Calculated properties

crystal; theory; low-frequency dielectric constant; measured
scheelite-type potassium periodate; HSE06+D3; 5.6; static permittivity 5.09 (scheelite structure, polycrystal, 298 K)